Task: estimate the PBEsol+U+V (U and V by linear response) result for monoclinic magnesium iron molybdenum oxide (MgFe4MoO8) [C2/m] (element: Mo).
Answer: highest PBEsol+U+V on-site magnetic moment 3.68 μB

Task: estimate the PBEsol+U+V (U and V by linear response) result for tetragonal rubidium iron fluoride (Rb2FeF4) [I4/mmm] (element: Fe).
Answer: highest PBEsol+U+V on-site magnetic moment 3.38 μB

Task: estimate the PBEsol+U+V (U and V by linear response) result for tetragonal manganese niobium oxide (MnNbO4) [I41md] (element: Mn).
Answer: highest PBEsol+U+V on-site magnetic moment 3.44 μB

Task: estimate the PBEsol+U+V (U and V by linear response) result for triclinic sodium manganese oxide (Na3Mn2O5) [P-1] (element: Mn).
Answer: highest PBEsol+U+V on-site magnetic moment 3.49 μB